First-principles data

r2SCAN gives Nb2N3 (#62) a unit-cell volume of 199.8 Å³ and a number of formula units Z of 4.
r2SCAN predicts that Y2FeCo3B4 (#21) has a unit cell volume of 237.7 Å³ and a number of formula units Z of 2.
GFN1-xTB (tight binding) gives ordered Ga0.5Al0.5As (#160) a volume of the unit cell (hexagonal axes) of 547.8 Å³ and a number of atoms in the cell of 24.
PBE gives NbCo2Ti (P4/mmm) a conventional cell volume of 54.00 Å³, a number of atoms in the cell of 4 and a volume per atom of 13.50 Å³.